Computed values

Task: estimate the WC result for rhombohedral Sn3HfTe8 (space group #166).
Answer: unit-cell volume (hexagonal axes, Z = 3) 1134 Å³

Task: estimate the MACE-MPA-0 (machine-learned potential) result for cubic lithium antimonide.
Answer: unit-cell volume 282.2 Å³ and number of formula units Z 4

Task: estimate the DFT (PBEsol) result for triclinic Ni8Pt4CoMn (space group #2).
Answer: unit-cell volume 168.8 Å³ and number of atoms in the cell 14

Q: What does r2SCAN+rVV10 give for wurtzite beryllium oxide (space group #186)?
A: The unit-cell volume (4 atoms) is 27.28 Å³.

Q: What does PBEsol+D3 give for cubic HgKF3 (space group #221)?
A: The unit-cell volume is 89.50 Å³ and the number of atoms in the cell is 5.

Task: estimate the hybrid DFT (HSE06) result for monoclinic NaHCl2 (space group #12).
Answer: unit-cell volume 188.5 Å³, number of formula units Z 2 and volume per atom 23.56 Å³

Q: What does DFT (r2SCAN) give for ScVP (space group Pnma)?
A: The unit-cell volume (Z = 4) is 182.3 Å³ and the volume per atom is 15.19 Å³.

Task: estimate the DFT (r2SCAN) result for Nb3VNi2 (space group Fmm2).
Answer: unit-cell volume 359.0 Å³, number of atoms in the cell 24 and volume per atom 14.96 Å³